Simulation summary

According to r2SCAN+rVV10, P63/mmc Re(10-11) on Pmc21 InGaN2(010) [wurtzite (10-10)] (remark: this method failed a lab check: work of separation) has a work of separation of 3.13 J/m2.